Cr5InSe8 (Cm)
functional: DFT (r2SCAN)
ΔE_hull: 15 meV/atom
crystal binding energy relative to isolated atoms: 3.65 eV per atom
mass per unit volume: 5.48 g/cm³

AsF6NO2 (C2/m)
functional: r2SCAN+rVV10
ΔE_hull: 0.0 meV/atom
crystal binding energy relative to isolated atoms: 3.58 eV per atom
mass per unit volume: 3.26 g/cm³

Ca5Mn5O24Sr3Ti3 (P1)
functional: r2SCAN+U
ΔE_hull: 26 meV/atom
mass per unit volume: 4.81 g/cm³

As2Pr (P21/c)
functional: DFT (r2SCAN)
remark: 4f levels left out
ΔE_hull: 15 meV/atom
mass per unit volume: 6.53 g/cm³

AgInO8S2 (C2/m)
functional: DFT (r2SCAN)
ΔE_hull: 4 meV/atom
crystal binding energy relative to isolated atoms: 4.24 eV per atom
mass per unit volume: 4.24 g/cm³

CoFe2Ni6Y3 (R-3m)
functional: DFT (r2SCAN)
ΔE_hull: 72 meV/atom
crystal binding energy relative to isolated atoms: 4.78 eV per atom
mass per unit volume: 7.50 g/cm³

Ba2MnTeSe2 (Pnma)
functional: r2SCAN+rVV10
ΔE_hull: 0.0 meV/atom
crystal binding energy relative to isolated atoms: 4.48 eV per atom
mass per unit volume: 5.32 g/cm³
ΔEf with SOC: -1.837 eV per atom

Sr5Zn3 (I4/mcm)
functional: DFT (r2SCAN)
ΔE_hull: 14 meV/atom
crystal binding energy relative to isolated atoms: 1.81 eV per atom
N(EF): 0.75 per eV per atom
mass per unit volume: 3.66 g/cm³

C6H15ClN2O (P21)
functional: r2SCAN+rVV10
ΔE_hull: 74 meV/atom
crystal binding energy relative to isolated atoms: 4.16 eV per atom
mass per unit volume: 1.26 g/cm³

CsHfNO (Pca21)
functional: DFT (r2SCAN)
ΔE_hull: 19 meV/atom
crystal binding energy relative to isolated atoms: 5.74 eV per atom
mass per unit volume: 6.57 g/cm³
ΔEf with SOC: -2.068 eV per atom

I4MnV (P2/m)
functional: r2SCAN+U+rVV10
ΔE_hull: 0.0 meV/atom
mass per unit volume: 5.11 g/cm³
ΔEf with SOC: -0.793 eV per atom

F12Na6Pt (P-1)
functional: DFT (r2SCAN)
ΔE_hull: 33 meV/atom
crystal binding energy relative to isolated atoms: 3.50 eV per atom
mass per unit volume: 3.63 g/cm³
ΔEf with SOC: -2.318 eV per atom

alpha-BiClO3Se
functional: DFT (r2SCAN)
ΔE_hull: 0.0 meV/atom
crystal binding energy relative to isolated atoms: 3.54 eV per atom
mass per unit volume: 5.45 g/cm³
ΔEf with SOC: -1.012 eV per atom

F2MnO (P21/c)
functional: DFT (r2SCAN)
ΔE_hull: 238 meV/atom
crystal binding energy relative to isolated atoms: 4.12 eV per atom
mass per unit volume: 3.55 g/cm³

C5H3Br2Cl2HgN (P21/c)
functional: r2SCAN+rVV10
ΔE_hull: 223 meV/atom
crystal binding energy relative to isolated atoms: 4.21 eV per atom
mass per unit volume: 3.55 g/cm³
ΔEf with SOC: -0.160 eV per atom

Ra3SeS2 (P-3m1)
functional: r2SCAN+rVV10
ΔE_hull: 3 meV/atom
crystal binding energy relative to isolated atoms: 4.59 eV per atom
mass per unit volume: 6.16 g/cm³
ΔEf with SOC: -2.273 eV per atom